Simulation summary

[r2SCAN meta-GGA] LaSc4Pd5 in P4/mmm: volume of the conventional unit cell (10 atoms) = 190.3 Å³, volume per atom = 19.03 Å³
[DFT (PBEsol)] YPdTl in P-62m: volume of the unit cell (Z = 3) = 194.1 Å³, volume per atom = 21.57 Å³